Simulation summary

Calculations on trigonal RhMnCsCl6 in P312 with r2SCAN+U+rVV10 yield a cell volume V of 268.6 Å³ and a number of formula units Z of 1.
Calculations on B2 CoAl in Pm-3m with PBE yield a cell volume V of 23.17 Å³ and a number of atoms in the cell of 2.
Calculations on monoclinic Mo2Nb2Ti3 in C2/m with r2SCAN yield a cell volume V of 234.1 Å³ and a number of formula units Z of 2.
With SevenNet-l3i5 (machine-learned potential), we obtain for RbYIn2I6 in R3 (remark: doubtful: it relaxed to a cell whose proportions differ from the given one's by over 8%) a cell volume V (hexagonal axes) of 1666 Å³ and a number of formula units Z of 3.